Simulation summary

- HoRh2 [Fd-3m]: r²SCAN mean Bader charge (Ho) 1.55 e, mean Bader charge (Rh) -0.78 e
- Hf2B3 [Cmcm, no. 63]: r²SCAN mean Bader charge (Hf) 1.49 e, mean Bader charge (B) -0.99 e
- PuOCl2 [Immm, no. 71]: r2SCAN+rVV10 mean Bader charge (Pu) 2.37 e, mean Bader charge (O) -1.07 e, mean Bader charge (Cl) -0.65 e
- Cs2AgMnSe4 [Fddd, no. 70]: r2SCAN+rVV10 mean Bader charge (Cs) 0.80 e, mean Bader charge (Ag) 0.25 e, mean Bader charge (Mn) 1.00 e, mean Bader charge (Se) -0.71 e